{"formula": "Hf2CrMn3", "sg": "R-3m", "case": "+2.4% biaxial strain in the (10-10) plane", "xc": "AM05", "N(E) within ~0.2 eV of E_F [states/eV per atom]": 1.031, "DOS spin polarization near E_F [%]": 33.71, "highest spin magnetic moment among all atomic sites [Bohr magnetons]": 1.067}
{"formula": "TiNi5Cu2", "sg": "I4/mmm", "xc": "HSE12", "N(E) within ~0.2 eV of E_F [states/eV per atom]": 0.199}
{"formula": "MoNbW3", "sg": "Fmm2", "case": "under an applied pressure of 6 GPa", "xc": "MS-PBEl", "N(E) within ~0.2 eV of E_F [states/eV per atom]": 0.431}
{"formula": "YPt2Sn", "sg": "P63/mmc", "xc": "WC", "N(E) within ~0.2 eV of E_F [states/eV per atom]": 0.446}
{"formula": "Mn2CoGa", "sg": "F-43m", "xc": "PBEsol+SOC", "remark": "doubtful: the run may have ended in a false, metastable or unconverged electronic or spin state", "N(E) within ~0.2 eV of E_F [states/eV per atom]": 1.218, "highest spin magnetic moment among all atomic sites [Bohr magnetons]": 3.100, "maximum absolute site-resolved orbital moment m_orb [Bohr magnetons]": 0.060}
{"formula": "Al3Pt2", "sg": "P-3m1", "case": "uniaxial ε_[11-20] = +2%, ε_⊥ = 0", "xc": "HSE06", "N(E) within ~0.2 eV of E_F [states/eV per atom]": 0.153}
{"formula": "CuLaSi", "sg": "P63/mmc", "case": "uniaxial ε_[11-20] = -4.5%, ε_⊥ = 0", "xc": "r2SCAN+SOC", "N(E) within ~0.2 eV of E_F [states/eV per atom]": 0.520}
{"formula": "AuSbSn", "sg": "R-3m", "case": "keeping the CuSbSn lattice", "xc": "PBEsol", "N(E) within ~0.2 eV of E_F [states/eV per atom]": 0.262}
{"formula": "NbRh5", "sg": "Cmmm", "case": "+2.4% biaxial strain in the (001) plane", "xc": "LDA (VWN)", "N(E) within ~0.2 eV of E_F [states/eV per atom]": 0.913}
{"formula": "CaCu2Mg2", "sg": "I4/mmm", "xc": "r2SCAN", "N(E) within ~0.2 eV of E_F [states/eV per atom]": 0.449}
{"formula": "Ba2GaSe", "sg": "Cmcm", "case": "[100]–[001] shear strain: +4.5%", "xc": "r2SCAN", "N(E) within ~0.2 eV of E_F [states/eV per atom]": 0.609, "strain energy [meV per atom]": 6.252, "shear stress τ [GPa]": 1.200}
{"formula": "CoRh4Ta5", "sg": "P4/mmm", "xc": "WC", "N(E) within ~0.2 eV of E_F [states/eV per atom]": 0.805}
{"formula": "Co5Zr", "sg": "F-43m", "case": "-2.4% uniaxial strain parallel to [111]", "xc": "LDA", "N(E) within ~0.2 eV of E_F [states/eV per atom]": 1.419, "DOS spin polarization near E_F [%]": -63.88, "highest spin magnetic moment among all atomic sites [Bohr magnetons]": 1.625, "MCA energy (positive for easy-axis anisotropy) [meV per atom]": -0.029, "magnetocrystalline anisotropy energy density (positive for an easy axis) [MJ/m³]": -0.399, "orbital magnetic moment of the most magnetic element [Bohr magnetons]": 0.071}
{"formula": "ordered Zr0.5Ti0.5SeTe", "sg": "P3m1", "xc": "r2SCAN+D3(BJ)", "N(E) within ~0.2 eV of E_F [states/eV per atom]": 0.267}
{"formula": "AlB2", "sg": "P6/mmm", "case": "-2% uniaxial strain along [1-100]", "xc": "r2SCAN+D3(BJ)-ATM", "N(E) within ~0.2 eV of E_F [states/eV per atom]": 0.115, "strain energy [meV per atom]": 6.608, "axial stress under uniaxial loading (tensile positive) [GPa]": -12.51}
{"formula": "B2 RuTi", "sg": "Pm-3m", "xc": "LDA", "N(E) within ~0.2 eV of E_F [states/eV per atom]": 0.270, "mean Fermi velocity ⟨v_F⟩ [10⁵ m/s]": 7.064, "polycrystalline shear modulus in the Voigt-Reuss-Hill approximation [GPa]": 117.7, "E_Hill [GPa]": 305.1, "single-crystal elastic constant C11 [GPa]": 471.5, "single-crystal elastic constant C12 [GPa]": 138.4}
{"formula": "AlCaLa2", "sg": "P4/mmm", "xc": "PBEsol", "remark": "doubtful: it relaxed to a cell whose proportions differ from the given one's by over 8%", "N(E) within ~0.2 eV of E_F [states/eV per atom]": 1.397, "mean Fermi velocity ⟨v_F⟩ [10⁵ m/s]": 2.662, "single-crystal elastic constant C11 [GPa]": 44.18, "single-crystal elastic constant C12 [GPa]": 10.03, "single-crystal elastic constant C13 [GPa]": 29.37, "single-crystal elastic constant C33 [GPa]": 26.67}
{"formula": "CuRhTi4", "sg": "Cmmm", "xc": "HSE06", "N(E) within ~0.2 eV of E_F [states/eV per atom]": 0.349, "polycrystalline shear modulus in the Voigt-Reuss-Hill approximation [GPa]": 73.18, "E_Hill [GPa]": 190.3, "Poisson's ratio from the Hill-averaged bulk and shear moduli": 0.300, "isotropic aggregate V_P [km/s]": 6.261, "aggregate shear-wave velocity V_S [km/s]": 3.346}
{"formula": "CHf2N3Zr2", "sg": "P3m1", "case": "under an applied pressure of 1.5 GPa", "xc": "PBEsol", "N(E) within ~0.2 eV of E_F [states/eV per atom]": 0.257}
{"formula": "Hf2AlSi2", "sg": "Immm", "case": "+1.6% biaxial strain in the (010) plane", "xc": "r2SCAN", "N(E) within ~0.2 eV of E_F [states/eV per atom]": 0.403, "strain energy [meV per atom]": 6.897, "average in-plane stress (tensile positive) [GPa]": 3.964}
{"formula": "CuHfSc", "case": "(100)-cut slab, thickness: approx. 8 Å", "xc": "PBEsol", "N(E) within ~0.2 eV of E_F [states/eV per atom]": 1.359}
{"formula": "Al2CoIr", "sg": "P4/mmm", "case": "+2% equibiaxial strain in (001)", "xc": "HSE06", "N(E) within ~0.2 eV of E_F [states/eV per atom]": 0.186, "DOS spin polarization near E_F [%]": 1.50, "highest spin magnetic moment among all atomic sites [Bohr magnetons]": 0.996}
{"formula": "CoNi3Pt2", "sg": "P3m1", "xc": "HSE06", "N(E) within ~0.2 eV of E_F [states/eV per atom]": 0.344, "DOS spin polarization near E_F [%]": -19.18, "highest spin magnetic moment among all atomic sites [Bohr magnetons]": 2.027}
{"formula": "La6Cu3Ni", "sg": "Amm2", "xc": "r2SCAN", "N(E) within ~0.2 eV of E_F [states/eV per atom]": 0.960}
{"formula": "AlNiSc", "sg": "P-62m", "xc": "r2SCAN+rVV10", "N(E) within ~0.2 eV of E_F [states/eV per atom]": 0.755}
{"formula": "Sc2S", "sg": "P63mc", "xc": "SCAN", "N(E) within ~0.2 eV of E_F [states/eV per atom]": 0.909}
{"formula": "LuPd", "sg": "Pm-3m", "case": "keeping the ScPd lattice", "xc": "WC", "N(E) within ~0.2 eV of E_F [states/eV per atom]": 0.510, "mean Fermi velocity ⟨v_F⟩ [10⁵ m/s]": 8.175}
{"formula": "GeSc", "sg": "Cmcm", "xc": "LDA", "N(E) within ~0.2 eV of E_F [states/eV per atom]": 0.497, "mean Fermi velocity ⟨v_F⟩ [10⁵ m/s]": 4.490}
{"formula": "Se2V5", "sg": "I4/mmm", "case": "[100]–[001] shear strain: +4.5%", "xc": "rVV10", "N(E) within ~0.2 eV of E_F [states/eV per atom]": 1.000, "strain energy [meV per atom]": 0.982, "shear stress τ [GPa]": 0.495}
{"formula": "CO2", "sg": "Fm-3m", "xc": "PBEsol", "N(E) within ~0.2 eV of E_F [states/eV per atom]": 0.635, "mean Fermi velocity ⟨v_F⟩ [10⁵ m/s]": 4.129, "energy relative to the Cc phase [meV per atom]": 3067}
{"formula": "RhSc5Zn4", "sg": "P4/mmm", "xc": "OFR2", "N(E) within ~0.2 eV of E_F [states/eV per atom]": 0.773}
{"formula": "Ge2LaPtSi", "sg": "I4mm", "xc": "PBEsol", "N(E) within ~0.2 eV of E_F [states/eV per atom]": 0.274}